TiTaSi2As2 (space group P4mm) was studied in r²SCAN, where its states at Fermi level with spin-orbit coupling equals 0.28 per eV per atom.
monoclinic CuLaSe₂ (space group P2₁/c, no. 14) was studied in r2SCAN+rVV10, where its mean phonon frequency (La) equals 97 cm-1, its mean phonon frequency (Cu) equals 122 cm-1 and its mean phonon frequency (Se) equals 140 cm-1.
monoclinic Ag₂IrSr₈ (space group C2/m, no. 12) was studied in r2SCAN+rVV10, where its formation energy equals -0.10 eV/atom.
cubic CrF₃ (space group Pm3̄m, no. 221) was studied in r2SCAN+U, where its distance to the next valence band of its spin equals 0.00 eV.
rhombohedral HfIn₂MgO₆ (space group R3, no. 146) was studied in r²SCAN, where its field gradient Vzz (Mg) equals 0.46 ×10²¹ V/m², its field gradient's asymmetry (Mg) equals 0.00, its quadrupole coupling size (Mg) equals 2.19 MHz, its highest NQR line (Mg) equals 0.658 MHz, its field gradient Vzz (Hf) equals 9.01 ×10²¹ V/m² and its field gradient's asymmetry (Hf) equals 0.00.
Within r²SCAN, CuPdSbS3 (space group P212121) is found to have an electrons per atom (filled shells, Sb 5p) of 2.5, an electrons per atom (filled shells, S 3p) of 4.6 and a band centre from the valence band top (filled shells, S 3p) of -3.87 eV.
L12 Sn₃La was studied in LDA, where its mean Fermi velocity equals 6.290 10⁵ m/s.
tetragonal Ga₃AuSc₄ (space group P4/mmm, no. 123) was studied in PET-MAD-S 1.6 (machine-learned potential), where its lowest optical phonon at the zone centre (negative if imaginary) equals -43.03 cm⁻¹.
Within r²SCAN, monoclinic PdRh₃Ge₄ (space group Pm, no. 6) is found to have an interband ε2 (3 eV) of 17 and an interband ε2 (5 eV) of 12.
Within r²SCAN, orthorhombic RhSbSe₃ (space group Pnma, no. 62) is found to have a mean Bader basin volume (Rh) of 15.9 Å³, a mean Bader basin volume (Sb) of 24.2 Å³ and a mean Bader basin volume (Se) of 25.2 Å³.
Within r2SCAN+rVV10, orthorhombic GaNiSbS₄ (space group Pmc2₁, no. 26) is found to have a volume of 22.2 Å³/atom.
Within HSE, tetragonal CuAg₃Cl₄ (space group I4̄2m, no. 121) (+1.2% biaxial strain in the (100) plane) is found to have a lowest optical phonon at the zone centre (negative if imaginary) of 27.73 cm⁻¹.